Computed values

Na2Mg(SeO4)2·2H2O (space group P-1), p-type conduction by HSE06 with spin–orbit coupling (remark: The holes are so heavy that they may hop rather than move in bands, which the calculation assumes) => peak τ-scaled power factor σS²/τ at 300 K 8.9 ×10¹⁰ W/(m K² s), peak τ-scaled power factor σS²/τ at 600 K 11 ×10¹⁰ W/(m K² s), peak τ-scaled power factor σS²/τ at 900 K 11 ×10¹⁰ W/(m K² s)